Simulation summary

| formula | space group | functional | energy above the hull (EAH) [meV per atom] | crystal binding energy relative to isolated atoms [eV per atom] | mass per unit volume [g/cm³] | ΔEf with SOC [eV per atom] |
|---|---|---|---|---|---|---|
| Ga2ZrI6 | R-3 | r2SCAN+rVV10 | 12 | 3.05 | 4.87 | -0.728 |